Task: estimate the r2SCAN+U fit to orders result for rock salt cobalt(II) oxide (transition: Néel).
Answer: mean-field Néel temperature T_N from energy mapping 351 K, paramagnetic Curie temperature θ_p by total-energy mapping of magnetic orders -198 K, spin-wave bandwidth (total-energy mapping method) 68 meV and spin-wave velocity (total-energy mapping) 19.7 km/s
Experimentally, it has a Curie-Weiss temperature of -330 K (fcc magnetic ion lattice).

Task: estimate the r2SCAN+U fit to orders, mean field result for rhombohedral AlCrO3 in R32 (transition: Néel).
Answer: mean-field Néel temperature T_N from energy mapping 168 K

Task: estimate the r2SCAN+U fit to orders result for double perovskite Ba2CoWO6 (transition: Néel).
Answer: mean-field Néel temperature T_N from energy mapping 28 K, paramagnetic Curie temperature θ_p by total-energy mapping of magnetic orders -28 K and spin-wave bandwidth (total-energy mapping method) 5 meV

Q: What does r2SCAN fit to orders, mean field give for rutile-type palladium(II) fluoride in P4_2/mnm (transition: Néel)?
A: The mean-field Néel temperature T_N from energy mapping is 419 K.